First-principles data

* LiNiH2 in P4/mmm: r2SCAN cell volume (Z = 1) 28.40 Å³, volume per atom 7.100 Å³
* tetragonal rubidium potassium gold phosphide RbKAu4P2 in I-4: MACE-MPA-0 (machine-learned potential) cell volume 525.8 Å³, number of formula units Z 2
* monoclinic nickel indium antimonide Ni2InSb3 in P21/m: r²SCAN+rVV10 cell volume (Z = 4) 496.1 Å³, volume per atom 20.67 Å³
* monoclinic Hg3PClI2 in Pm: SCAN+rVV10 cell volume 217.5 Å³, number of formula units Z 1, volume per atom 31.07 Å³